Sc3Te2S2 (C2/m) was studied in r2SCAN+rVV10, from the Fermi surface, where its mean plasma energy ħω_p equals 2.84 eV.